Compound & Symmetry & Method & Remark & Net moment per formula unit [μB] \\
\hline
orthorhombic Mg$_3$CdO$_4$ & No. 65 & HSE & - & 0.00 \\
orthorhombic Zn(SH)$_2$ & No. 43 & HSE & - & 0.00 \\
VPb2 & P6222 & LDA & not the ground state & 2.82 \\
hexagonal CaCdO$_2$ & No. 186 & r²SCANh & - & 0.00 \\